Simulation summary

formula & space group & case & functional & remark & total magnetic moment per atom [μB/atom] \\
\hline
Sn2MnTe4 & R-3m & - & rev-vdW-DF2 & - & 0.50 \\
CoTe6O13 & P-1 & - & r²SCAN+U & - & 0.00 \\
Ta4Cr & I4/m & - & r2SCAN & - & 0.00 \\
LiUN$_{2}$ & I4$_{1}$/amd & - & r2SCAN & - & 0.00 \\
V$_{5}$Si$_{3}$ (pentavanadium trisilicide) & I4/mcm & - & BLYP & - & 0.00 \\
V$_{2}$Pt$_{6}$B & Fm-3m & - & PBEsol & - & 0.55 \\
NiPt5 & P4/mmm & - & BEEF-vdW & doubtful & 0.35 \\
Sn$_{2}$MnSe$_{3}$S$_{3}$ & Cm & +1.5% biaxial strain in the (001) plane & r2SCAN & - & 0.33 \\
FeWO$_{4}$ (iron tungstate) & Cmmm & - & r²SCAN+U & - & 0.00 \\
RbEuW$_{2}$O$_{8}$ & C2/c & - & r2SCAN & - & 0.00 \\
Fe$_{9}$Al$_{8}$In$_{4}$ & P1 & +2.25% biaxial strain in the (100) plane & PBEsol & - & 0.76 \\
Zn$_{3}$Sb$_{2}$P$_{4}$ & P2$_{1}$/c & - & r²SCAN+rVV10 & - & 0.00 \\
Zn$_{2}$CrSbO$_{6}$ & P2$_{1}$/m & - & r²SCAN+U & - & 0.30 \\
Li$_{2}$CeMnS$_{4}$ & Imma & - & r2SCAN & - & 0.00 \\
CsAgMnCl$_{6}$ & P312 & - & r²SCAN+U+rVV10 & - & 0.33 \\
Na$_{2}$AlRh$_{2}$O$_{6}$ & C2/m & - & r2SCAN & - & 0.00 \\